{"formula": "Rb₂MnI₆", "sg": "P3̄m1, trigonal", "xc": "PBE", "volume of the conventional unit cell [Å³]": 422.8, "number of atoms in the cell": 9}
{"formula": "ScB4P5", "sg": "I-4", "xc": "HSE06", "conventional cell volume [Å³]": 274.3, "number of formula units Z": 2, "volume per atom [Å³]": 13.71}
{"formula": "sulfur trioxide (SO₃)", "sg": "P2₁/c, monoclinic", "xc": "rev-vdW-DF2", "unit cell volume (16 atoms) [Å³]": 209.7}
{"formula": "Pt₂CoNiSi₈", "sg": "R3m, rhombohedral", "xc": "SevenNet-l3i5 (machine-learned potential)", "unit cell volume (hexagonal axes) [Å³]": 520.9, "number of formula units Z": 3, "volume per atom [Å³]": 14.47}
{"formula": "Mg₂ScZrAu₂Ag₂", "sg": "P4̄m2, tetragonal", "xc": "PBEsol", "cell volume V (Z = 1) [Å³]": 146.1}
{"formula": "CoCu₂Ni", "sg": "C2/m, monoclinic", "xc": "PBEsol", "unit cell volume [Å³]": 86.53, "number of atoms in the cell": 8, "volume per atom [Å³]": 10.82}
{"formula": "CaRuPtSi₂", "sg": "I4̄m2, tetragonal", "xc": "LDA", "volume of the unit cell (10 atoms) [Å³]": 163.1, "volume per atom [Å³]": 16.31}
{"formula": "Zr₂Ga₃", "sg": "Fdd2, orthorhombic", "xc": "r²SCAN", "cell volume V [Å³]": 718.0, "number of atoms in the cell": 40}
{"formula": "WSSe", "sg": "P3̄m1, trigonal", "xc": "rev-vdW-DF2", "volume of the conventional unit cell (6 atoms) [Å³]": 115.6, "volume per atom [Å³]": 19.27}
{"formula": "CoPd₃Pt₃", "sg": "R3m, rhombohedral", "xc": "r²SCAN", "unit cell volume (hexagonal axes) [Å³]": 306.9, "number of formula units Z": 3}
{"formula": "Ag₄P₃", "sg": "R32, rhombohedral", "xc": "r2SCAN+rVV10", "cell volume V (hexagonal axes) [Å³]": 367.3, "number of formula units Z": 3}
{"formula": "BaSrIn₄O₈", "sg": "P3̄1m, trigonal", "xc": "r²SCAN", "cell volume [Å³]": 247.3, "number of atoms in the cell": 14, "volume per atom [Å³]": 17.67}
{"formula": "Mg2PbZnTe4", "sg": "Pm", "xc": "PET-OMAD-S (machine-learned potential)", "unit-cell volume [Å³]": 264.3, "number of formula units Z": 1}
{"formula": "Nb5Pd4P4", "sg": "I4/m", "xc": "r²SCAN", "unit cell volume [Å³]": 390.5, "number of atoms in the cell": 26, "volume per atom [Å³]": 15.02}
{"formula": "PdPS₄", "sg": "P1̄, triclinic", "xc": "r2SCAN+rVV10", "unit cell volume (12 atoms) [Å³]": 285.4}
{"formula": "Ca₃Ag₂Zn", "sg": "P2/m, monoclinic", "xc": "HSE12", "volume of the unit cell [Å³]": 157.1, "number of atoms in the cell": 6}
{"formula": "SnMoS4", "sg": "P2/m", "xc": "rev-vdW-DF2", "unit cell volume [Å³]": 123.9, "number of atoms in the cell": 6, "volume per atom [Å³]": 20.65}
{"formula": "Na3Li3Sb2", "sg": "P3m1", "xc": "SevenNet-0 (machine-learned potential)", "cell volume V [Å³]": 200.4, "number of atoms in the cell": 8}
{"formula": "Heusler ScAu₂In", "xc": "r²SCAN", "volume of the unit cell [Å³]": 305.9, "number of atoms in the cell": 16}
{"formula": "BaNiO₂", "sg": "P2₁/m, monoclinic", "xc": "r2SCAN+U", "conventional cell volume (Z = 2) [Å³]": 132.0}
{"formula": "Nb₄V₂Mo₃", "sg": "P3̄m1, trigonal", "xc": "PBEsol", "unit cell volume (9 atoms) [Å³]": 141.4}
{"formula": "Rb₂K₃AgO₂Te", "sg": "Pmm2, orthorhombic", "xc": "HSE06", "unit cell volume (Z = 1) [Å³]": 288.5}
{"formula": "silver periodate (AgIO₄)", "sg": "I4̄2m, tetragonal", "xc": "r2SCAN+rVV10", "unit-cell volume [Å³]": 182.9, "number of formula units Z": 2}
{"formula": "Th2SbON", "sg": "I-4m2", "xc": "r2SCAN+rVV10", "volume of the conventional unit cell [Å³]": 209.5, "number of atoms in the cell": 10, "volume per atom [Å³]": 20.95}
{"formula": "Ag₂PbSnO₄", "sg": "P6̄m2, hexagonal", "xc": "PBEsol", "volume of the unit cell (Z = 1) [Å³]": 131.6}
{"formula": "BaSrZrTiO₆", "sg": "Pmmm, orthorhombic", "xc": "MACE-MPA-0 (machine-learned potential)", "unit cell volume [Å³]": 138.6, "number of formula units Z": 1, "volume per atom [Å³]": 13.86}
{"formula": "SrCu2GeO4", "sg": "I-42m", "xc": "SevenNet-l3i5 (machine-learned potential)", "volume of the conventional unit cell [Å³]": 207.2, "number of formula units Z": 2}
{"formula": "W4Rh", "sg": "I4/mmm", "xc": "BEEF-vdW", "conventional cell volume (Z = 2) [Å³]": 159.7, "volume per atom [Å³]": 15.97}
{"formula": "InBi₃Te₄", "sg": "I4/mmm, tetragonal", "xc": "PBEsol", "unit cell volume [Å³]": 515.8, "number of formula units Z": 2, "volume per atom [Å³]": 32.24}
{"formula": "magnesium indium oxide (MgIn₂O₄)", "sg": "Cmce, orthorhombic", "xc": "HSE06", "conventional cell volume (Z = 4) [Å³]": 345.3}
{"formula": "PdBr2", "sg": "C2/m", "xc": "r2SCAN+rVV10", "unit-cell volume (6 atoms) [Å³]": 160.3}
{"formula": "Ga2PSb", "sg": "R3m", "xc": "LDA", "unit cell volume (hexagonal axes) [Å³]": 283.8, "number of formula units Z": 3}